Calculations on CoRhAsO6 (space group P-31c) (at a temperature of 600 K) with r2SCAN+U yield an upper cut-off frequency enclosing 50% of the integrated spectral thermal conductivity κ(ω) for 100 nm grains of 105 1/cm and an upper cut-off frequency enclosing 90% of the integrated spectral thermal conductivity κ(ω) for 100 nm grains of 233 1/cm.
With r²SCAN, we obtain for the (1 0 0) MnOF2 surface (space group P2_1/c) (terminated by half a plane of O, with half a plane of O and F beneath) a surface energy of 0.3 J m-2.
With r2SCAN+rVV10, we obtain for the ZrTe (11-20)/MoSe2 (0001) interface (remark: this method failed a lab check: work of separation) a work of separation (WoS) of 0.38 J m-2.
Calculations on MgGaF5 (space group Immm) with HSE yield a calculated minimum direct band gap of 8.07 eV and a calculated Eg (with SOC) of 8.07 eV.
Calculations on ZnMnIn2F6 (space group Fm-3m) with r2SCAN+U yield an avg. spin mag. moment per Mn (own + induced) of 5 Bohr magnetons.
Calculations on RaPb2Br6 (space group P-31m) with r2SCAN shifted to the HSE06 gap + SOC yield a direct absorption edge (α = 1 μm⁻¹) of 3.56 eV, a calculated offset of the absorption onset above the band gap of 0.18 eV, a direct absorption edge (α = 10 μm⁻¹) of 3.84 eV, a direct absorption coefficient at 589 nm of 0.00 per μm and a photovoltaic efficiency limit of a 0.5 μm film from direct optical transitions of 1.1 %.
Calculations on the point defect Cr_Sn in ilmenite-type calcium metastannate with r2SCAN with HSE06 band edges yield a zero-phonon line for electron capture in charge state +1 of 2.89 eV, an E_rel (e⁻ capture at q = +1) of 1.07 eV, an average vibrational quantum for electron capture by a centre of charge +1 of 75 meV, a Huang–Rhys factor (lower bound) for electron capture in the +1 charge state of 14.4 and a peak emission energy Eem for electron capture at charge +1 (if radiative) of 1.81 eV.
Calculations on Ni6Pt5Cu (space group Immm) with r²SCAN yield a net magnetic moment μ of 0.6 Bohr magnetons per atom.
With r²SCAN, we obtain for yttrium oxytungstate (space group P4_2/mnm) a highest phonon frequency ω_max of 842 1/cm, an average phonon frequency of 346 1/cm, a θD (from mean phonon frequency) of 664 K, a widest phononic band gap of 70 1/cm, a zero-point vibrational energy (ZPVE) of 64.4 meV atom⁻¹ and a specific heat at constant volume at 298 K of 0.380 J/(g K).
With HISS, we obtain for CuCo2Al3 (space group I4/mmm) (strained +2.25% in shear between [100] and [001]) a N(E) within ~0.4 eV of EF of 0.268 states/eV per atom, an E_strain of 2.629 meV atom⁻¹ and a shear stress of 3.242 GPa.
With r2SCAN+rVV10, we obtain for the Ni (001)–LiF (110) interface (remark: this method failed a lab check: a work of adhesion's change between two substrates) an interfacial cleavage energy of 0.74 J m-2, a metal–substrate work of adhesion Wa (not exceeding 2σ_metal) of 0.74 J m-2 and a contact angle of 138 deg.
Calculations on C14H20MnN2O10 (space group P-1) with r2SCAN+rVV10 yield an avg. spin mag. moment per Mn (own + induced) of 5 Bohr magnetons.
Calculations on C12H16Br2CuN8 (space group C2/c) with r2SCAN+rVV10 yield a nearest-neighbour bond length d(N–H) of 1.02 Å, a nearest-neighbour bond length d(C–H) of 1.08 Å, a nearest-neighbour bond length d(C–N) of 1.32 Å, a nearest-neighbour bond length d(Cu–N) of 1.98 Å and a nearest-neighbour bond length d(H–Br) of 2.34 Å.
With r2SCAN+rVV10, we obtain for Mn3PtS8 (space group R-3m) an energy offset ΔE to the next same-spin valence band of 0.00 eV.
Calculations on C12H8Cl2N2O4S (space group P-1) with r2SCAN+rVV10 shifted to the HSE06 gap yield a n(0) of 1.79, an electronic contribution to the dielectric constant of 3.20, a RI at 589 nm of 1.84, a birefringence Δn at long wavelengths of 0.181, a birefringence at a wavelength of 589 nm of 0.200 and an Abbe no. of 20.
Calculations on NbCu2 (space group Fd-3m) with TM (remark: doubtful: a missing or small moment may come from starting with too little spin, or none) yield a N(E) within ~0.4 eV of EF of 1.341 states/eV per atom and a max. atomic spin moment ms of 0.000 Bohr magnetons.
Calculations on the (010) surface of Sr16CrSi7O32 (space group P1) with r²SCAN yield a surface energy of 0.8 J m-2.
Calculations on a (110)-oriented slab of TiV5 (≈14-Å-thick layer, film plane {211} in the underlying cubic frame) with r²SCAN yield a N(E) within ~0.2 eV of EF of 1.372 states/eV per atom.
Calculations on ScCuSe2 (space group Pnma) with GGA-PBEsol (remark: doubtful) yield an average high-frequency dielectric constant of 12.35, a directionally averaged lattice thermal conductivity κL at 300 K of 1.782 W m-1 K-1, an average κL at 300 K (isotopically pure) of 1.789 W m-1 K-1 and a polarization-averaged long-wavelength refractive index of 3.514.
With r²SCAN, we obtain for Ba(ClO3)2·H2O (space group C2/c) a one-dimensional rms displacement of Ba atoms at 298 K of 0.113 Å, a one-dimensional rms displacement of H atoms at 298 K of 0.218 Å, a one-dimensional rms displacement of Cl atoms at 298 K of 0.118 Å and a one-dimensional rms displacement of O atoms at 298 K of 0.159 Å.
With r2SCAN+rVV10, we obtain for Sr2RhBiN (space group P4/mmm) a CIELAB lightness L* of 74, an a* coordinate in CIELAB color space of -2, a b* coordinate in CIELAB colour space of 2 and a chroma C* of 3.
Calculations on ScVRu2 (space group P4/mmm) with r²SCAN yield a formation energy from the elements of -0.5 eV/atom.
With r²SCAN, we obtain for Pb3Zn3(TeO6)(PO4)2 (space group P321) a r2SCAN band gap before spin-orbit correction of 3.78 eV. When Pb3Zn3(TeO6)(PO4)2 (P321) is measured, the band gap is 4.9 eV (trigonal).
With r2SCAN+D3(BJ), we obtain for Li2ClBr (space group P-4m2) a mean atomic volume of 22 Å^3/atom.